Calculations on Mg4STe3 (P-4m2) with r2SCAN yield a cell volume (8 atoms) of 244.0 Å³. With PBE+U, we obtain for monoclinic V3Ag2Li4F18 (C2/m) a cell volume (54 atoms) of 777.1 Å³. With r2SCAN, we obtain for tetragonal PdIr2Ge (I4/mcm) a cell volume of 231.7 Å³ and a number of formula units Z of 4. With PBEsol, we obtain for cubic NiSrBaSbO6 (F-43m) a cell volume of 493.7 Å³ and a number of atoms in the cell of 40. Calculations on rhombohedral InZn7Mg6Te7Se7 (R3) with HSEsol yield a cell volume (hexagonal axes) of 4602 Å³, a number of formula units Z of 6 and a volume per atom of 27.39 Å³. Calculations on tetragonal InNi2Tm2 (P4/mbm) with r2SCAN yield a cell volume (Z = 2) of 188.9 Å³ and a volume per atom of 18.89 Å³. With SCAN+rVV10, we obtain for chalcopyrite Ga2AsSb a cell volume of 404.2 Å³ and a number of formula units Z of 4. Calculations on BaLaFe7 (R-3m) with r2SCAN yield a cell volume (hexagonal axes) of 941.8 Å³ and a number of formula units Z of 6.